CaLaAuSe<sub>3</sub> [Cmcm]; r²SCAN+rVV10; m<sub>e</sub>* along b: 0.30 m_e; a-axis electron effective mass: 0.31 m_e; electron effective mass along c: 0.38 m_e
ZrB<sub>2</sub>/AlP(001) interface; r²SCAN with HSE06 band edges (remark: this method failed a lab check: a barrier's change between two contacts on one III–V crystal; this method failed a lab check: a barrier's change between two nitrides or other such compounds on Si or Ge); electron barrier height: 0.54 eV; hole barrier height: 1.72 eV
InAlS<sub>3</sub> [P2<sub>1</sub>/m]; r²SCAN+rVV10; CBM effective mass: 0.74 m_e
DyCuS<sub>2</sub> [Pnma]; r2SCAN meta-GGA; mean Bader effective charge Q<sub>B</sub> of Dy: 1.94 e; mean Bader effective charge Q<sub>B</sub> of Cu: 0.49 e; mean Bader effective charge Q<sub>B</sub> of S: -1.22 e
Na2TiAs2 [Ibam]; r²SCAN+rVV10; bulk modulus: 32 GPa
Na<sub>3</sub>Sr<sub>2</sub>PaS<sub>6</sub> [C2/m]; r2SCAN meta-GGA; r²SCAN bandgap excluding SOC: 2.31 eV
LiCrAs2O7 [C2]; r²SCAN+U; hole eff. mass (5° from a): 7.7 m_e; b-axis hole effective mass: 8.1 m_e; hole effective mass at 5° from the c* axis: 30 m_e
Bi<sub>2</sub>TeSe<sub>2</sub> [R3m]; HSE06+SOC; number density of carriers of each sign without doping at 300 K: 5.8e+17 cm^-3; number density of carriers of each sign without doping at 600 K: 4e+18 cm^-3; number density of carriers of each sign without doping at 900 K: 1.4e+19 cm^-3
Cl10In6Ir [P-1]; r²SCAN+rVV10; DOS(E<sub>F</sub>) (with SOC): 0.15 per eV per atom
CuMgVO<sub>4</sub>(OH) [P2<sub>1</sub>2<sub>1</sub>2<sub>1</sub>]; HSE06 hybrid DFT; computed E<sub>g</sub>^dir: 3.86 eV
SrFeTeO<sub>6</sub> [P-31c]; r²SCAN+U; stiffness matrix element C<sub>11</sub>: 208 GPa; stiffness matrix element C<sub>12</sub>: 101 GPa; stiffness matrix element C<sub>13</sub>: 54.8 GPa; stiffness matrix element C<sub>33</sub>: 116 GPa; stiffness matrix element C<sub>44</sub>: 41.7 GPa; stiffness matrix element C<sub>15</sub>: 18.9 GPa
BaCuSeF [P4/nmm]; revPBE; formation enthalpy: -1.96 eV/atom